DFT results

## tetragonal Rh2NiYB (P4/mmm)
DFT (r2SCAN) results
B 2p PDOS per atom integrated over occupied states: 2.5
DOS-weighted average of E − E_F over occupied B 2p states: -4.73 eV

## orthorhombic AlCr6V5 (Immm)
DFT (r2SCAN) results
V 3d PDOS per atom integrated over occupied states: 3.9
DOS-weighted average of E − E_F over occupied V 3d states: -1.52 eV
Cr 3d PDOS per atom integrated over occupied states: 5.2
DOS-weighted average of E − E_F over occupied Cr 3d states: -1.67 eV
Al 3p PDOS per atom integrated over occupied states: 2.6
DOS-weighted average of E − E_F over occupied Al 3p states: -2.80 eV

## monoclinic NpAg2LiS4 (P2/m)
DFT (r2SCAN) results
Ag 4d PDOS per atom integrated over occupied states: 9.8
DOS-weighted average of E − E_F over occupied Ag 4d states: -3.65 eV
Np 6d PDOS per atom integrated over occupied states: 2.5
Np 5f PDOS per atom integrated over occupied states: 4.0
DOS-weighted average of E − E_F over occupied Np 5f states: -1.54 eV
S 3p PDOS per atom integrated over occupied states: 4.7

## VCrRhPt (I-4m2)
DFT (r2SCAN) results
Pt 5d PDOS per atom integrated over occupied states: 8.8
DOS-weighted average of E − E_F over occupied Pt 5d states: -4.14 eV

## trigonal BaTlIO6 (P-31c)
DFT (r2SCAN) results
Tl 6s PDOS per atom integrated over occupied states: 0.8
normalized first moment of the occupied Tl 6s projected density of states about the VBM: -5.35 eV
Tl 6p PDOS per atom integrated over occupied states: 0.7
normalized first moment of the occupied Tl 6p projected density of states about the VBM: -3.18 eV
Ba 5p PDOS per atom integrated over occupied states: 5.9
normalized first moment of the occupied Ba 5p projected density of states about the VBM: -10.21 eV

## orthorhombic NTe2O7 (Pnma)
r²SCAN+rVV10 results
N 2p PDOS per atom integrated over occupied states: 1.7
DOS-weighted average of E − E_F over occupied N 2p states: -8.01 eV
Te 5s PDOS per atom integrated over occupied states: 1.4
DOS-weighted average of E − E_F over occupied Te 5s states: -8.44 eV
Te 5p PDOS per atom integrated over occupied states: 1.8
DOS-weighted average of E − E_F over occupied Te 5p states: -4.46 eV

## tetragonal ZnIrFe2 (P4/mmm)
DFT (r2SCAN) results
Fe 3d PDOS per atom integrated over occupied states: 6.7
DOS-weighted average of E − E_F over occupied Fe 3d states: -2.94 eV
Ir 5d PDOS per atom integrated over occupied states: 8.3
DOS-weighted average of E − E_F over occupied Ir 5d states: -3.02 eV
Zn 3d PDOS per atom integrated over occupied states: 9.9
DOS-weighted average of E − E_F over occupied Zn 3d states: -7.48 eV

## monoclinic PdY4TeSe2 (P2/m)
r²SCAN+rVV10 results
Te 5p PDOS per atom integrated over occupied states: 4.5
DOS-weighted average of E − E_F over occupied Te 5p states: -4.32 eV
Se 4p PDOS per atom integrated over occupied states: 4.6
DOS-weighted average of E − E_F over occupied Se 4p states: -4.81 eV

## orthorhombic MnBa2N3 (Cmce)
DFT (r2SCAN) results
Ba 5p PDOS per atom integrated over occupied states: 5.9
normalized first moment of the occupied Ba 5p projected density of states about the VBM: -13.20 eV
Mn 3d PDOS per atom integrated over occupied states: 5.1
normalized first moment of the occupied Mn 3d projected density of states about the VBM: -4.02 eV
N 2p PDOS per atom integrated over occupied states: 4.3
normalized first moment of the occupied N 2p projected density of states about the VBM: -3.27 eV

## orthorhombic GaBa3Sb3 (Pnma)
r²SCAN+rVV10 results
Ba 5p PDOS per atom integrated over occupied states: 6.0
normalized first moment of the occupied Ba 5p projected density of states about the VBM: -13.50 eV
Ga 4s PDOS per atom integrated over occupied states: 1.2
normalized first moment of the occupied Ga 4s projected density of states about the VBM: -6.71 eV
Ga 4p PDOS per atom integrated over occupied states: 2.2
Sb 5s PDOS per atom integrated over occupied states: 1.7

## Nb2Co2InSb (I-42d)
DFT (r2SCAN) results
In 5p PDOS per atom integrated over occupied states: 2.4
normalized first moment of the occupied In 5p projected density of states about the VBM: -2.19 eV
Sb 5s PDOS per atom integrated over occupied states: 1.4
normalized first moment of the occupied Sb 5s projected density of states about the VBM: -10.42 eV
Sb 5p PDOS per atom integrated over occupied states: 3.5
normalized first moment of the occupied Sb 5p projected density of states about the VBM: -3.89 eV

## monoclinic Tm5S7 (C2/m)
DFT (r2SCAN) results
Tm 5d PDOS per atom integrated over occupied states: 1.9
S 3p PDOS per atom integrated over occupied states: 4.7
DOS-weighted average of E − E_F over occupied S 3p states: -4.66 eV

## BiCuOTe (P4/nmm)
DFT (r2SCAN) results
Bi 6s PDOS per atom integrated over occupied states: 1.8
normalized first moment of the occupied Bi 6s projected density of states about the VBM: -10.91 eV
Bi 6p PDOS per atom integrated over occupied states: 1.6
normalized first moment of the occupied Bi 6p projected density of states about the VBM: -5.31 eV
Cu 3d PDOS per atom integrated over occupied states: 9.8
normalized first moment of the occupied Cu 3d projected density of states about the VBM: -2.58 eV

## monoclinic La4Sb2N2S (C2/m)
r²SCAN+rVV10 results
Sb 5p PDOS per atom integrated over occupied states: 3.6
DOS-weighted average of E − E_F over occupied Sb 5p states: -2.14 eV
N 2p PDOS per atom integrated over occupied states: 3.8
DOS-weighted average of E − E_F over occupied N 2p states: -2.37 eV
S 3p PDOS per atom integrated over occupied states: 4.5
DOS-weighted average of E − E_F over occupied S 3p states: -3.94 eV

## monoclinic GaIr2La2 (C2/c)
DFT (r2SCAN) results
La 5d PDOS per atom integrated over occupied states: 2.1
DOS-weighted average of E − E_F over occupied La 5d states: -2.70 eV
La 4f PDOS per atom integrated over occupied states: 0.2
DOS-weighted average of E − E_F over occupied La 4f states: -2.04 eV
Ir 5d PDOS per atom integrated over occupied states: 8.0
DOS-weighted average of E − E_F over occupied Ir 5d states: -2.59 eV

## LaCo4Ge2 (P42/mnm)
DFT (r2SCAN) results
La 5d PDOS per atom integrated over occupied states: 2.5
DOS-weighted average of E − E_F over occupied La 5d states: -2.81 eV
La 4f PDOS per atom integrated over occupied states: 0.2
DOS-weighted average of E − E_F over occupied La 4f states: -1.85 eV
Co 3d PDOS per atom integrated over occupied states: 7.8
DOS-weighted average of E − E_F over occupied Co 3d states: -2.39 eV

## hexagonal SnRh3 (P6_3/mmc)
DFT (r2SCAN) results
Rh 4d PDOS per atom integrated over occupied states: 8.3
DOS-weighted average of E − E_F over occupied Rh 4d states: -2.62 eV
Sn 5s PDOS per atom integrated over occupied states: 1.3
DOS-weighted average of E − E_F over occupied Sn 5s states: -8.43 eV
Sn 5p PDOS per atom integrated over occupied states: 2.5
DOS-weighted average of E − E_F over occupied Sn 5p states: -4.35 eV

## orthorhombic Cu7Pt5 (C222)
DFT (r2SCAN) results
Pt 5d PDOS per atom integrated over occupied states: 9.1
DOS-weighted average of E − E_F over occupied Pt 5d states: -3.52 eV
Cu 3d PDOS per atom integrated over occupied states: 9.8
DOS-weighted average of E − E_F over occupied Cu 3d states: -2.57 eV

## cubic ZnNi4U (F-43m)
DFT (r2SCAN) results
U 6d PDOS per atom integrated over occupied states: 3.7
DOS-weighted average of E − E_F over occupied U 6d states: -3.40 eV
U 5f PDOS per atom integrated over occupied states: 3.0
DOS-weighted average of E − E_F over occupied U 5f states: -1.07 eV
Ni 3d PDOS per atom integrated over occupied states: 8.8
DOS-weighted average of E − E_F over occupied Ni 3d states: -2.15 eV

## triclinic C9H11Cd2NO13 (P-1)
r²SCAN+rVV10 results
N 2p PDOS per atom integrated over occupied states: 3.4
normalized first moment of the occupied N 2p projected density of states about the VBM: -3.82 eV
H 1s PDOS per atom integrated over occupied states: 0.4
normalized first moment of the occupied H 1s projected density of states about the VBM: -6.84 eV
Cd 4d PDOS per atom integrated over occupied states: 10
normalized first moment of the occupied Cd 4d projected density of states about the VBM: -5.92 eV

## tetragonal IrNi9Ge2 (P4/mmm)
DFT (r2SCAN) results
Ge 4p PDOS per atom integrated over occupied states: 3.1
DOS-weighted average of E − E_F over occupied Ge 4p states: -4.98 eV

## monoclinic Sn2Co3Ni3Li4O16 (Cm)
r²SCAN+U results
Sn 5p PDOS per atom integrated over occupied states: 0.9
normalized first moment of the occupied Sn 5p projected density of states about the VBM: -4.64 eV
O 2p PDOS per atom integrated over occupied states: 5.0
normalized first moment of the occupied O 2p projected density of states about the VBM: -3.32 eV

## AgScW2O8 (P1)
DFT (r2SCAN) results
Ag 4d PDOS per atom integrated over occupied states: 9.8
normalized first moment of the occupied Ag 4d projected density of states about the VBM: -1.57 eV
Sc 3d PDOS per atom integrated over occupied states: 1.1
normalized first moment of the occupied Sc 3d projected density of states about the VBM: -4.45 eV
W 5d PDOS per atom integrated over occupied states: 3.1
normalized first moment of the occupied W 5d projected density of states about the VBM: -5.55 eV

## MgZnAl4 (Cmc21)
DFT (r2SCAN) results
Zn 3d PDOS per atom integrated over occupied states: 9.9
DOS-weighted average of E − E_F over occupied Zn 3d states: -7.77 eV
Al 3p PDOS per atom integrated over occupied states: 2.4
DOS-weighted average of E − E_F over occupied Al 3p states: -4.10 eV